Simulation summary

We ran r2SCAN on Ca3PtO6 in R-3 and found that its second-order elastic constant C<sub>11</sub> is 182 GPa, its second-order elastic constant C<sub>12</sub> is 81.0 GPa, its second-order elastic constant C<sub>13</sub> is 88.9 GPa, its second-order elastic constant C<sub>33</sub> is 138 GPa, its second-order elastic constant C<sub>44</sub> is 38.5 GPa and its second-order elastic constant C<sub>14</sub> is 1.7 GPa. We ran r2SCAN on CuGaAlO4 in P4122 and found that its second-order elastic constant C<sub>11</sub> is 397 GPa, its second-order elastic constant C<sub>12</sub> is 108 GPa, its second-order elastic constant C<sub>13</sub> is 159 GPa, its second-order elastic constant C<sub>33</sub> is 245 GPa, its second-order elastic constant C<sub>44</sub> is 111 GPa and its second-order elastic constant C<sub>66</sub> is 50.5 GPa. When Sc<sub>2</sub>GaAs in No. 63 is calculated with r2SCAN, the second-order elastic constant C<sub>44</sub> is 45.2 GPa, the second-order elastic constant C<sub>55</sub> is 84.6 GPa and the second-order elastic constant C<sub>66</sub> is 43.0 GPa. We ran r2SCAN on Cu3AlSe4 in I-42m and found that its second-order elastic constant C<sub>11</sub> is 83.9 GPa, its second-order elastic constant C<sub>12</sub> is 69.9 GPa, its second-order elastic constant C<sub>13</sub> is 65.4 GPa, its second-order elastic constant C<sub>33</sub> is 94.4 GPa, its second-order elastic constant C<sub>44</sub> is 28.2 GPa and its second-order elastic constant C<sub>66</sub> is 28.6 GPa. We ran r2SCAN on ZrNiAuAl in No. 186 and found that its second-order elastic constant C<sub>11</sub> is 251 GPa, its second-order elastic constant C<sub>12</sub> is 120 GPa, its second-order elastic constant C<sub>13</sub> is 100 GPa, its second-order elastic constant C<sub>33</sub> is 266 GPa and its second-order elastic constant C<sub>44</sub> is 67.2 GPa. When MgIn2HfO6 in R3 is calculated with r2SCAN, the second-order elastic constant C<sub>15</sub> is -4.5 GPa. We ran r2SCAN on La<sub>5</sub>Pt<sub>2</sub>O<sub>12</sub> in No. 12 and found that its second-order elastic constant C<sub>44</sub> is 42.4 GPa, its second-order elastic constant C<sub>55</sub> is 49.8 GPa, its second-order elastic constant C<sub>66</sub> is 48.2 GPa, its second-order elastic constant C<sub>15</sub> is 17.9 GPa, its second-order elastic constant C<sub>25</sub> is 0.3 GPa and its second-order elastic constant C<sub>35</sub> is 0.4 GPa. When LaAu<sub>2</sub>Sn in No. 225 is calculated with r2SCAN, the second-order elastic constant C<sub>11</sub> is 104 GPa, the second-order elastic constant C<sub>12</sub> is 76.4 GPa and the second-order elastic constant C<sub>44</sub> is 17.5 GPa. When Y<sub>2</sub>Ir<sub>4</sub>GaSn<sub>3</sub> in No. 115 is calculated with r2SCAN, the second-order elastic constant C<sub>11</sub> is 156 GPa, the second-order elastic constant C<sub>12</sub> is 139 GPa, the second-order elastic constant C<sub>13</sub> is 133 GPa, the second-order elastic constant C<sub>33</sub> is 202 GPa and the second-order elastic constant C<sub>66</sub> is 42.6 GPa. We ran r2SCAN on MgCu<sub>5</sub>Al<sub>7</sub> in No. 44 and found that its second-order elastic constant C<sub>44</sub> is 58.9 GPa, its second-order elastic constant C<sub>55</sub> is 54.4 GPa and its second-order elastic constant C<sub>66</sub> is 56.2 GPa. We ran r²SCAN+U on Ba5Cr3O13 in P21 and found that its second-order elastic constant C<sub>11</sub> is 94.0 GPa, its second-order elastic constant C<sub>12</sub> is 37.6 GPa, its second-order elastic constant C<sub>13</sub> is 42.2 GPa, its second-order elastic constant C<sub>22</sub> is 89.1 GPa, its second-order elastic constant C<sub>23</sub> is 35.8 GPa and its second-order elastic constant C<sub>33</sub> is 93.2 GPa. We ran r²SCAN+rVV10 on BaMnSnSe<sub>4</sub> in No. 43 and found that its second-order elastic constant C<sub>11</sub> is 57.0 GPa, its second-order elastic constant C<sub>12</sub> is 20.4 GPa, its second-order elastic constant C<sub>13</sub> is 19.9 GPa, its second-order elastic constant C<sub>22</sub> is 43.9 GPa, its second-order elastic constant C<sub>23</sub> is 23.9 GPa and its second-order elastic constant C<sub>33</sub> is 63.4 GPa. When Ca2Mg3Au2 in C2/m is calculated with r2SCAN, the second-order elastic constant C<sub>44</sub> is 41.2 GPa, the second-order elastic constant C<sub>55</sub> is 21.3 GPa, the second-order elastic constant C<sub>66</sub> is 28.5 GPa, the second-order elastic constant C<sub>15</sub> is -0.4 GPa, the second-order elastic constant C<sub>25</sub> is 1.6 GPa and the second-order elastic constant C<sub>35</sub> is 7.2 GPa. When Ca<sub>2</sub>Bi<sub>10</sub>O<sub>17</sub> in No. 1 is calculated with r²SCAN+rVV10, the second-order elastic constant C<sub>24</sub> is 2.5 GPa, the second-order elastic constant C<sub>25</sub> is 2.1 GPa, the second-order elastic constant C<sub>26</sub> is 7.5 GPa, the second-order elastic constant C<sub>34</sub> is -1.3 GPa, the second-order elastic constant C<sub>35</sub> is 3.3 GPa and the second-order elastic constant C<sub>36</sub> is -2.1 GPa. When MnInF<sub>3</sub> in No. 40 is calculated with r²SCAN+U (remark: elastically unstable), the second-order elastic constant C<sub>44</sub> is 1.6 GPa, the second-order elastic constant C<sub>55</sub> is -3.4 GPa and the second-order elastic constant C<sub>66</sub> is 9.9 GPa. When Sc<sub>3</sub>OsC<sub>4</sub> in No. 12 is calculated with r2SCAN, the second-order elastic constant C<sub>11</sub> is 403 GPa, the second-order elastic constant C<sub>12</sub> is 147 GPa, the second-order elastic constant C<sub>13</sub> is 89.3 GPa, the second-order elastic constant C<sub>22</sub> is 442 GPa, the second-order elastic constant C<sub>23</sub> is 135 GPa and the second-order elastic constant C<sub>33</sub> is 289 GPa.